Computed values

## zinc-blende ZnS in F4̄3m
GW (G0W0 from PBEsol) results
calculated bandgap energy: 3.37 eV
measured: band gap 3.6 eV (β, 0 K)

## MgSnO₃ in C2/m
HSE06@PBE results
calculated bandgap energy: 3.59 eV
measured: MgSnO3 (phase not stated): optical gap 3.38 eV (film, direct allowed, spray-deposited from 1:1 Mg:Sn solution, annealed at 500 C, Tauc plot)

## PbZnSe₂ in P6̄m2
HSE06 results
remark: doubtful: the step to a band edge, which was taken from another method's bands, may not hold here
calculated bandgap energy: 0.49 eV

## PbGa₂Te₄ in I422
HSE06 results
calculated bandgap energy: 1.42 eV